According to r2SCAN meta-GGA, the 119Sn Mössbauer spectrum of Pt3In2Sn2 (space group C2/m) has a tin isomer shift referenced to SnO2 or CaSnO3 of 1.90 mm/s, a nuclear quadrupole splitting of Sn of 0.89 mm/s, a tin electric field gradient (Vzz) of 9.39 ×10²¹ V/m² and a (Vxx − Vyy)/Vzz at the Sn site of 0.97. According to r2SCAN meta-GGA, tin-119 Mössbauer spectra of Ag6ZnSn (space group P-1) has a tin isomer shift referenced to SnO2 or CaSnO3 of 2.12 mm/s, a nuclear quadrupole splitting of Sn of -0.79 mm/s, a tin electric field gradient (Vzz) of 9.54 ×10²¹ V/m² and a (Vxx − Vyy)/Vzz at the Sn site of 0.04. At the r2SCAN meta-GGA level, the 119Sn Mössbauer spectrum of Ni9Sn2Te (space group P4/mmm) shows a tin isomer shift referenced to SnO2 or CaSnO3 of 1.38 mm/s, a nuclear quadrupole splitting of Sn of 0.04 mm/s, a tin electric field gradient (Vzz) of -0.52 ×10²¹ V/m² and a (Vxx − Vyy)/Vzz at the Sn site of 0.00. According to r2SCAN meta-GGA, tin-119 Mössbauer spectra of GaSn2 (space group R-3m) has a tin isomer shift referenced to SnO2 or CaSnO3 of 2.47 mm/s, a nuclear quadrupole splitting of Sn of 0.65 mm/s, a tin electric field gradient (Vzz) of -7.83 ×10²¹ V/m² and a (Vxx − Vyy)/Vzz at the Sn site of 0.02. According to r2SCAN+rVV10, tin-119 Mössbauer spectra of La4SnAs2S (space group P2/m) has a tin isomer shift referenced to SnO2 or CaSnO3 of 2.09 mm/s, a nuclear quadrupole splitting of Sn of -0.51 mm/s, a tin electric field gradient (Vzz) of 6.12 ×10²¹ V/m² and a (Vxx − Vyy)/Vzz at the Sn site of 0.24. At the r2SCAN meta-GGA level, tin-119 Mössbauer spectra of SnN2 (space group Pa-3) shows a tin isomer shift referenced to SnO2 or CaSnO3 of 0.81 mm/s, a nuclear quadrupole splitting of Sn of -0.04 mm/s, a tin electric field gradient (Vzz) of 0.54 ×10²¹ V/m² and a (Vxx − Vyy)/Vzz at the Sn site of 0.00. At the r2SCAN meta-GGA level, tin-119 Mössbauer spectra of ErIrSn (space group P-62m) shows a tin isomer shift referenced to SnO2 or CaSnO3 of 1.60 mm/s, a nuclear quadrupole splitting of Sn of -0.41 mm/s, a tin electric field gradient (Vzz) of 4.30 ×10²¹ V/m² and a (Vxx − Vyy)/Vzz at the Sn site of 0.95. According to r2SCAN meta-GGA, tin-119 Mössbauer spectra of LaNiRhSnP (space group P4/nmm) has a tin isomer shift referenced to SnO2 or CaSnO3 of 1.63 mm/s, a nuclear quadrupole splitting of Sn of 0.93 mm/s, a tin electric field gradient (Vzz) of -11.3 ×10²¹ V/m² and a (Vxx − Vyy)/Vzz at the Sn site of 0.00. At the r2SCAN meta-GGA level, tin-119 Mössbauer spectra of Zr5Sn3P (space group P6_3/mcm) shows a tin isomer shift referenced to SnO2 or CaSnO3 of 1.71 mm/s, a nuclear quadrupole splitting of Sn of 1.19 mm/s, a tin electric field gradient (Vzz) of -12.6 ×10²¹ V/m² and a (Vxx − Vyy)/Vzz at the Sn site of 0.94. At the r2SCAN meta-GGA level, the 119Sn Mössbauer spectrum of Y2Ir4Ga3Sn (space group P-4m2) shows a tin isomer shift referenced to SnO2 or CaSnO3 of 1.51 mm/s, a nuclear quadrupole splitting of Sn of 0.37 mm/s, a tin electric field gradient (Vzz) of -4.44 ×10²¹ V/m² and a (Vxx − Vyy)/Vzz at the Sn site of 0.00. At the r2SCAN meta-GGA level, the 119Sn Mössbauer spectrum of V6FeSn (space group Pm-3) shows a tin isomer shift referenced to SnO2 or CaSnO3 of 1.51 mm/s, a nuclear quadrupole splitting of Sn of -0.11 mm/s, a tin electric field gradient (Vzz) of 1.22 ×10²¹ V/m² and a (Vxx − Vyy)/Vzz at the Sn site of 0.89. At the r2SCAN meta-GGA level, tin-119 Mössbauer spectra of CuSn(SO4)2 (space group P-1) shows a tin isomer shift referenced to SnO2 or CaSnO3 of 4.67 mm/s, a nuclear quadrupole splitting of Sn of 0.31 mm/s, a tin electric field gradient (Vzz) of -3.39 ×10²¹ V/m² and a (Vxx − Vyy)/Vzz at the Sn site of 0.85. At the r2SCAN meta-GGA level, tin-119 Mössbauer spectra of Ce3CuSnS7 (space group P6_3) shows a tin isomer shift referenced to SnO2 or CaSnO3 of 1.34 mm/s, a nuclear quadrupole splitting of Sn of 0.23 mm/s, a tin electric field gradient (Vzz) of -2.74 ×10²¹ V/m² and a (Vxx − Vyy)/Vzz at the Sn site of 0.00.